## MgTiAuPd (space group F$\bar{4}$3m)
r²SCAN results
conventional cell volume (Z = 4): 261.8 Å³
volume per atom: 16.36 Å³

## Pb$_{2}$FeBiO$_{6}$ (space group Fm$\bar{3}$m)
PBEsol results
remark: doubtful
conventional cell volume: 539.0 Å³
number of atoms in the cell: 40

## antifluorite K$_{2}$O
r²SCAN results
conventional cell volume (Z = 4): 257.6 Å³
volume per atom: 21.47 Å³

## ZnCu$_{3}$S$_{4}$ (space group P$\bar{4}$3m)
LDA results
conventional cell volume (Z = 1): 137.6 Å³

## Rh$_{3}$Sn (space group I4/mmm)
SevenNet-l3i5 (machine-learned potential) results
conventional cell volume: 125.2 Å³
number of atoms in the cell: 8

## Na$_{2}$LiInBr$_{2}$Cl$_{4}$ (space group P1)
vdW-DF-C09 results
conventional cell volume: 249.5 Å³
number of atoms in the cell: 10
volume per atom: 24.95 Å³

## PdCoOS (space group R3m)
PBEsol results
conventional cell volume (hexagonal axes, Z = 3): 150.3 Å³

## Zn2SeS (space group I-42d)
HSEsol results
conventional cell volume: 332.0 Å³
number of formula units Z: 4

## K$_{10}$H(CH$_{3}$)(CN$_{2}$)$_{4}$ (space group P$\bar{1}$)
r2SCAN+rVV10 results
conventional cell volume: 911.5 Å³
number of formula units Z: 2
volume per atom: 16.88 Å³

## W$_{5}$Ir$_{2}$B$_{14}$ (space group Cmcm)
r²SCAN results
conventional cell volume: 787.1 Å³
number of formula units Z: 4

## rosiaite-type CaSb$_{2}$O$_{6}$
MACE-MPA-0 (machine-learned potential) results
conventional cell volume (9 atoms): 125.0 Å³

## Na$_{2}$HgSnS$_{3}$Te (space group Cm)
r2SCAN50 results
conventional cell volume: 438.7 Å³
number of atoms in the cell: 16

## Hf$_{4}$Sn$_{2}$CN (space group P$\bar{3}$m1)
PBEsol results
conventional cell volume (8 atoms): 132.9 Å³

## Sr$_{2}$NiH$_{4}$ (space group C2/c)
r²SCAN results
conventional cell volume (56 atoms): 846.7 Å³
volume per atom: 15.12 Å³

## Mg$_{2}$VO$_{3}$ (space group P$\bar{3}$m1)
PBEsol results
conventional cell volume: 53.99 Å³
number of formula units Z: 1
volume per atom: 8.998 Å³

## TiAuAg$_{2}$ (space group P4/mmm)
PET-OMat-S (machine-learned potential) results
conventional cell volume: 70.75 Å³
number of atoms in the cell: 4

## bcc Co
PBE results
conventional cell volume: 22.14 Å³
number of atoms in the cell: 2

## FeCu3Sb4Te4 (space group Pm)
SOGGA results
remark: not the ground state
conventional cell volume: 326.2 Å³
number of atoms in the cell: 12

## CaO2 (space group Pa-3)
r²SCAN results
conventional cell volume: 158.5 Å³
number of formula units Z: 4

## hexagonal P4O10 (space group R3c)
PBEsol results
conventional cell volume (hexagonal axes, Z = 6): 1521 Å³

## WN2 (space group Fm-3m)
PBEsol results
conventional cell volume: 116.6 Å³
number of atoms in the cell: 12

## TaPbC$_{2}$ (space group P3m1)
r2SCAN+rVV10 results
conventional cell volume (16 atoms): 267.8 Å³

## CuPO4 (space group C2/c)
r2SCAN+U results
conventional cell volume: 297.6 Å³
number of atoms in the cell: 24

## LiFe$_{6}$Ge$_{4}$ (space group R$\bar{3}$m)
PET-OMat-S (machine-learned potential) results
conventional cell volume (hexagonal axes, Z = 3): 426.7 Å³
volume per atom: 12.93 Å³

## BaScAs (space group P4/nmm)
r²SCAN results
conventional cell volume: 203.3 Å³
number of atoms in the cell: 6
volume per atom: 33.89 Å³

## BaSnO$_{3}$ (space group R$\bar{3}$)
PET-OMat-S (machine-learned potential) results
conventional cell volume (hexagonal axes, 30 atoms): 504.9 Å³

## UScCoIr$_{5}$ (space group P4/mmm)
PBE results
conventional cell volume (8 atoms): 124.6 Å³

## W$_{3}$NiB$_{3}$ (space group Cmcm)
r²SCAN results
conventional cell volume (Z = 4): 287.6 Å³

## ScNbO$_{4}$ (space group P2$_{1}$2$_{1}$2)
HSE06 results
conventional cell volume (12 atoms): 139.2 Å³

## Ta$_{4}$Nb$_{7}$ (space group P$\bar{1}$)
r²SCAN results
conventional cell volume: 198.4 Å³
number of atoms in the cell: 11
volume per atom: 18.04 Å³

## GdIn3Ga8F36 (space group P3)
r²SCAN results
conventional cell volume (48 atoms): 647.5 Å³

## vulcanite (CuTe) (space group Pmmn)
PBE+D3 results
conventional cell volume (4 atoms): 91.10 Å³
volume per atom: 22.78 Å³